{"compound": "MgRuGe", "space_group": "P4/nmm", "method": "r²SCAN", "enthalpy of formation [eV per atom]": -0.37}
{"compound": "O5TaV", "space_group": "P4/n", "system": "p-type transport", "method": "r2SCAN with spin–orbit coupling", "Seebeck coefficient α for a doping density of 1e+18/cm³ at 300 K [μV/K]": 742, "Seebeck coefficient α for a doping density of 1e+19/cm³ at 300 K [μV/K]": 544, "Seebeck coefficient α for a doping density of 1e+20/cm³ at 300 K [μV/K]": 346, "Seebeck coefficient α for a doping density of 1e+21/cm³ at 300 K [μV/K]": 151}